First-principles data

InGaN2 [P-6m2] was studied in PBE, where its cell volume V equals 55.54 Å³, its number of formula units Z equals 1 and its volume per atom equals 13.89 Å³.
Within PBE, ZrYB4 [Pmmm] is found to have a cell volume V (6 atoms) of 66.76 Å³ and a volume per atom of 11.13 Å³.
PtZn2Li [Fm-3m] was studied in SevenNet-0 (machine-learned potential), where its cell volume V (16 atoms) equals 228.3 Å³ and its volume per atom equals 14.27 Å³.
Within PBEsol, CuNaKRbF6 [F-43m] is found to have a cell volume V of 575.4 Å³ and a number of atoms in the cell of 40.
HfInScO5 [Pnma] was studied in HSE06, where its cell volume V (32 atoms) equals 399.4 Å³.
Within PBE, TiNbC2 [P4/mmm] is found to have a cell volume V (Z = 1) of 42.96 Å³.
Within r2SCAN+rVV10, C8H24AsGaSi2 [P-1] is found to have a cell volume V of 708.5 Å³ and a number of formula units Z of 2.
RhIrBa2Sb2F2 [P-4m2] was studied in PET-MAD-S 1.6 (machine-learned potential), where its cell volume V (8 atoms) equals 182.2 Å³ and its volume per atom equals 22.78 Å³.
ScNiLa2O6 [P4/mmm] was studied in MACE-MPA-0 (machine-learned potential), where its cell volume V equals 125.2 Å³ and its number of formula units Z equals 1.
AlPO4 [P6222] was studied in PBEsol, where its cell volume V (18 atoms) equals 258.8 Å³.
Within PBEsol, PbSn2Si2 [R3m] is found to have a cell volume V (hexagonal axes) of 884.2 Å³ and a number of formula units Z of 6.
Within PBEsol, Sn3Pd2Ca2Ge [Cm] is found to have a cell volume V of 346.4 Å³ and a number of formula units Z of 2.
TiIr2Zn [P4/mmm] was studied in SCAN+rVV10, where its cell volume V (4 atoms) equals 54.73 Å³.
Within r2SCAN, Zr2Si [P-62m] is found to have a cell volume V (9 atoms) of 178.5 Å³.
Within SevenNet-l3i5 (machine-learned potential), anatase-type ZrO2 is found to have a cell volume V (Z = 4) of 178.4 Å³.
RuZrSr2O6 [P4/mmm] was studied in MACE-MPA-0 (machine-learned potential), where its cell volume V equals 137.8 Å³ and its number of atoms in the cell equals 10.
NbTa4Se10 [Cm] was studied in BEEF-vdW, where its cell volume V equals 719.6 Å³ and its number of atoms in the cell equals 30.
Within r2SCAN, TaTiSn2O6 [P4/mmm] is found to have a cell volume V of 127.1 Å³ and a number of atoms in the cell of 10.
ZnNa2H4 [Fd-3m] was studied in r2SCAN, where its cell volume V equals 670.9 Å³, its number of atoms in the cell equals 56 and its volume per atom equals 11.98 Å³.
Within PBEsol, SnMgLi [P-62m] is found to have a cell volume V (9 atoms) of 192.6 Å³.
Within PBE+D3(BJ), ReMo3S8 [Pm] is found to have a cell volume V (12 atoms) of 204.0 Å³.
PaMgNa2S4 [P2/m] was studied in r2SCAN, where its cell volume V (8 atoms) equals 173.4 Å³.
Within r2SCAN+rVV10, VAlSi7O18 [P1] is found to have a cell volume V (27 atoms) of 343.7 Å³ and a volume per atom of 12.73 Å³.
Within r2SCAN, Al2La2TeSe3 [Pm] is found to have a cell volume V of 208.1 Å³ and a number of formula units Z of 1.
Ti4CdN3 [P63/mmc] was studied in r2SCAN, where its cell volume V (16 atoms) equals 188.8 Å³.
Zintl phase TlNa was studied in PBEsol, where its cell volume V (Z = 8) equals 418.7 Å³.
WTaCN [R3m] was studied in r2SCAN, where its cell volume V (hexagonal axes) equals 130.4 Å³ and its number of formula units Z equals 3.
Within r2SCAN+rVV10, TaPt [Pmma] is found to have a cell volume V of 64.14 Å³ and a number of formula units Z of 2.
Within MS-PBEl, AgRb2P [Cmcm] is found to have a cell volume V of 527.9 Å³, a number of formula units Z of 4 and a volume per atom of 32.99 Å³.
Ag2Cu2F7 [Fd-3m] was studied in r2SCAN, where its cell volume V (Z = 8) equals 1111 Å³.
AlLuB2O6 [R-3] was studied in PBEsol, where its cell volume V (hexagonal axes, 30 atoms) equals 284.6 Å³ and its volume per atom equals 9.486 Å³.
Zn3Cd2MgSe6 [P31m] was studied in r2SCAN, where its cell volume V (Z = 1) equals 303.4 Å³ and its volume per atom equals 25.28 Å³.